Compound	Space group	Theory	Cell volume (8 atoms) [Å³]	Volume per atom [Å³]
Au3CuSn4	P2/m	DFT (PBE)	181.9	22.74